Computed values

With r2SCAN+rVV10, we obtain for FeTa4Te4 in No. 55 a net magnetization of 0.00 μ_B/atom.